ordered MgSe₀.₂₅S₀.₂₅Te₀.₅ (space group C2) was studied in GW (G0W0@HSE06), where its calculated electronic band gap equals 4.01 eV.